crystal & symmetry & theory & volume per atom [Å^3/atom] \\
\hline
cubic YPd$_{2}$ & No. 227 & r2SCAN & 18.7 \\
SrS3 & Aea2 & PBE & 25.7 \\